[DFT (r2SCAN)] Y2O3, sodium diffusing interstitially, bixbyite, singly positive (remark: this method missed its lab check): migration barrier (in all three dimensions) = 1.11 eV
[HSE06 on a learned potential's paths] ZnAl2O4 spinel, zinc diffusing interstitially, ion charge: 2, path: the easiest: migration barrier = 0.32 eV
[DFT (r2SCAN)] SiC, vanadium diffusing interstitially, 3C, net charge 0, unpaired electrons: 5 (remark: In r2SCAN, at the highest saddle, a mostly filled level lies 0.13 eV above the host's conduction edge, so with that method's gap the defect may not hold this charge there; If the spin changes on the way, to 3 unpaired electrons, the barrier in r2SCAN could be as low as 2.88 eV; If the spin changes on the way, to 3 unpaired electrons, the barrier in HSE06 could be as low as 2.90 eV; If the spin changes on the way, to 1 unpaired electrons, the barrier in r2SCAN in the smaller cell could be as low as 3.09 eV; this method missed its lab check): migration barrier (in all three dimensions) = 3.48 eV
[r2SCAN on a learned potential's paths] kesterite Cu2ZnGeS4 (I-4), migration of the copper vacancy, ion charge: 1, path: the easiest: migration barrier = 1.01 eV
[CCSD(T) embedded in RPA+] TiO2, Ti migration by the vacancy mechanism, anatase, charge -4 (remark: not checked against measurements): migration barrier (one hop, over the shortest distance, 3.05 Å) = 2.07 eV
[DFT (r2SCAN)] InGaAs2 (P-4m2), manganese diffusing interstitially, ordered zinc-blende, doubly positive, unpaired electrons: 5: migration barrier (within the (0 0 1) plane) = 0.73 eV, upper bound on the migration barrier (in all three dimensions) = 0.88 eV
[DFT (r2SCAN)] Al2O3 (C2/m), bromine diffusing interstitially, θ-phase, singly negative (remark: In r2SCAN a form with the displaced host atom further from the guest, or the host further rearranged, lies up to 0.5 eV below the lowest compact form): migration barrier (along [0 1 0]) = 1.31 eV, upper bound on the migration barrier (within the (2 0 -1) plane) = 3.81 eV
[DFT (r2SCAN)] CsF, migration of the cesium vacancy, rock-salt, singly negative: migration barrier (one hop, over the shortest distance, 4.25 Å) = 0.67 eV